{"compound": "La4Rh7Sb6", "space_group": "Im-3m", "method": "r²SCAN", "interband imaginary permittivity ε″ at 0.5 eV": 65, "interband imaginary permittivity ε″ at 0.75 eV": 47, "interband imaginary permittivity ε″ at 1 eV": 30, "interband imaginary permittivity ε″ at 1.25 eV": 23, "interband imaginary permittivity ε″ at 1.5 eV": 23, "interband imaginary permittivity ε″ at 2 eV": 15}
{"compound": "FrCuInF6", "space_group": "Imma", "method": "r²SCAN", "energy above the convex hull [meV/atom]": 0.0, "density [g/cm³]": 5.51, "formation energy per atom including spin-orbit coupling [eV/atom]": -2.560}
{"compound": "C49 ZrSi2(010) on top of cubic MgRh2O4(100)", "method": "r²SCAN+rVV10", "d_min (film–substrate) [Å]": 1.75}
{"compound": "Zn2SiO5", "space_group": "Imm2", "method": "r²SCAN", "powder d_eff [pm/V]": 0.39, "d_max for E(2ω) ∥ E(ω) [pm/V]": 0.64, "Miller's delta [pm/V]": 0.073}
{"compound": "Y5Ni2", "space_group": "C2/c", "method": "r²SCAN", "E_f [eV/atom]": -0.2}
{"compound": "Ba3MoO6", "space_group": "C2/m", "method": "PBE0+SOC", "calculated minimum vertical band gap [eV]": 4.471}
{"compound": "GdPd2Si2", "space_group": "I4/mmm", "system": "-4.5% uniaxial strain along [001]", "method": "optPBE-vdW", "magnetic moment per atom [μ_B/atom]": 1.4}
{"compound": "HfVSe2S2", "space_group": "P-3m1", "system": "2 + 2 superlattice", "method": "LDA", "magnetic moment per atom [μ_B/atom]": 0.2}